{"compound": "Nb2WCN2", "space_group": "Amm2, no. 38", "system": "+1.5% [010]/[001] shear strain", "method": "HSE06", "density of states within about 0.2 eV of the Fermi level [states/eV per atom]": 0.082, "energy relative to the unstrained cell [meV/atom]": 1.713, "shear stress [GPa]": 3.475}
{"compound": "Rb3Na2NpF9", "space_group": "P-3m1, no. 164", "method": "r2SCAN+U", "magnetisation [T]": 0.13}